First-principles data

r2SCAN+rVV10 run on Rb6VP4 (space group P63mc, hexagonal) finished: density of states at the Fermi energy = 0.92 per eV per atom
r2SCAN meta-GGA run on Ag2GaAl (space group Pmm2, orthorhombic) finished: density of states at the Fermi energy = 0.25 per eV per atom
r2SCAN meta-GGA run on Mg3ZrAg4 (space group P4/mmm, tetragonal) finished: density of states at the Fermi energy = 0.39 per eV per atom
r2SCAN meta-GGA run on Zr4InAlC2 (space group P-6m2) finished: density of states at the Fermi energy = 0.28 per eV per atom